Calculations on the Sn–N complex (Sn_{Hf}–N_{O}) in monoclinic hafnium oxide with r2SCAN yield a metastable transition level above valence band (+4/+3) of 0.35 eV, a metastable transition level above valence band (+3/+2) of 0.32 eV, a metastable transition level above valence band (+1/0) of 0.83 eV, a metastable transition level above valence band (0/-1) of 0.98 eV and a metastable transition level above valence band (-1/-2) of 4.45 eV. With HSE06, we obtain for the H–vacancy complex (H_{i}–Va_{Ga}) in monoclinic IGZO (P2/m) (ordered alloy structure) (remark: the host may rearrange around v_Ga–H_i(+1); the host may rearrange around v_Ga–H_i(0)) a metastable transition level above valence band (+1/0) of 1.41 eV and a metastable transition level below conduction band (+1/0) of 1.58 eV. Calculations on the vacancy–Ca complex (Va_{O}–Ca_{Zr}) in monoclinic zirconia with r2SCAN (remark: the host may rearrange around Ca_Zr–v_O(+2); a lower state of Ca_Zr–v_O(+2) may be missing) yield a metastable transition level above valence band (+2/+1) of 0.40 eV. Calculations on the Si–P complex (Si_{N}–P_{Si}) in beta-silicon nitride with HSE06 (remark: P_Si–Si_N(+2) can rearrange into a lower defect; the host may rearrange around P_Si–Si_N(+2); P_Si–Si_N can rearrange into a lower defect) yield a metastable transition level above valence band (+2/+1) of 2.84 eV and a metastable transition level below conduction band (+2/+1) of 2.93 eV. With HSE06, we obtain for the Sc–Al complex (Sc_{Hf}–Al_{Zr}) in ordered Hf0.5Zr0.5O2 (Pc) (ordered alloy structure) (remark: Al_Zr–Sc_Hf(+2) can rearrange into a lower defect; the host may rearrange around Al_Zr–Sc_Hf(+2); Al_Zr–Sc_Hf can rearrange into a lower defect) a metastable transition level above valence band (+2/+1) of 0.49 eV and a metastable transition level below conduction band (+2/+1) of 5.09 eV.